DFT results

With r2SCAN, we obtain for Zr_Al in a-Al–Hf–O (25 at.% Al, 12.5 at.% Hf and 62.5 at.% O) (site-averaged) (remark: the same calculation in HSE06 failed its lab check; a learned potential made the glass) an E(+1/0) - E_VBM of 3.83 eV, an E(0/-1) - E_VBM of 4.08 eV and an E(+1/-1) - E_VBM of 3.96 eV.
Calculations on V_Mg in alpha-magnesium sulfate with HSE06 (remark: further charges may be stable) yield an E(-1/-2) - E_VBM of 1.62 eV and an E_CBM - E(-1/-2) of 6.17 eV.
With DD-RSH-CAM, we obtain for Si on S's site in olivine-type Mg2SiS4 (Pnma) (site 8d at 0.17 0.52 0.25) (remark: further charges may be stable) an E(+4/+2) - E_VBM of 1.09 eV, an E_CBM - E(+4/+2) of 3.70 eV, an E(+2/+1) - E_VBM of 2.03 eV, an E_CBM - E(+2/+1) of 2.76 eV, an E(+1/0) - E_VBM of 2.44 eV and an E_CBM - E(+1/0) of 2.35 eV.
With HSE06, we obtain for interstitial O in Li2B6O9F2 (Cc) an E(+1/0) - E_VBM of 1.59 eV, an E_CBM - E(+1/0) of 6.53 eV, an E(0/-1) - E_VBM of 3.15 eV and an E_CBM - E(0/-1) of 4.96 eV.
Calculations on Sb_Te in Te2SO7 (Pmn21) with r²SCAN+rVV10 with HSE06 band edges (remark: The perfect crystal gains by a distortion that a defect or a carrier set off in another calculation, so it is probably unstable at 0 K, and these numbers are for the undistorted form) yield an E(+1/-1) - E_VBM of 1.76 eV and an E_CBM - E(+1/-1) of 2.69 eV.
With HSE06, we obtain for S vacancy in BaAg2S2 (P-3m1) (remark: further charges may be stable) an E(+2/0) - E_VBM of 1.09 eV and an E_CBM - E(+2/0) of 0.87 eV.
Calculations on Al_C in MgB12C2 (Imma) with HSE06 yield an E(+3/+2) - E_VBM of 0.40 eV, an E_CBM - E(+3/+2) of 2.54 eV, an E(+2/+1) - E_VBM of 0.64 eV and an E_CBM - E(+2/+1) of 2.30 eV.
With HSE06, we obtain for Te vacancy in LaGaTe2 (P21/m) (site 2e at 0.72 0.25 0.93) (remark: further charges may be stable) an E(+2/+1) - E_VBM of 0.77 eV, an E_CBM - E(+2/+1) of 0.75 eV, an E(+1/0) - E_VBM of 0.80 eV, an E_CBM - E(+1/0) of 0.72 eV, an E(0/-2) - E_VBM of 1.16 eV and an E_CBM - E(0/-2) of 0.36 eV.
With r2SCAN, we obtain for interstitial Cl in amorphous Al3O3N (mean over sites) (remark: the same calculation in HSE06 failed its lab check in oxides; a learned potential made the glass) an E(+1/0) - E_VBM of 0.85 eV, an E(0/-1) - E_VBM of 0.63 eV and an E(+1/-1) - E_VBM of 0.74 eV.
With DD-RSH-CAM, we obtain for P on Si's site in GeSi3O8 (P3221) (site 3a at 0.73 0 2/3) an E(+1/-1) - E_VBM of 7.51 eV and an E_CBM - E(+1/-1) of 2.45 eV.
With r²SCAN with HSE06 band edges, we obtain for P vacancy in Ag2P3 (C2/m) (site 8j at 0.17 0.38 0.68) an E(+1/-1) - E_VBM of 0.68 eV and an E_CBM - E(+1/-1) of 0.34 eV.
Calculations on N_O in Zr3O3N2 (Cmcm) (Wyckoff site 4c, atomic coordinates 0, 0.75, 0.25) with r²SCAN with HSE06 band edges (remark: further charges may be stable) yield an E(0/-1) - E_VBM of 0.43 eV and an E_CBM - E(0/-1) of 3.64 eV.